| crystal | space group | case | theory | surface ionization potential [eV] |
|---|---|---|---|---|
| (11-1) lanarkite-type lead oxymolybdate surface | - | outermost layer Pb, subsurface O, from the bulk band edges | r²SCAN | 5.16 |
| (100) silver metagermanate surface | Cmc2_1 | outermost layer AgO, subsurface GeO, from the bulk band edges | HSE06 | 6.50 |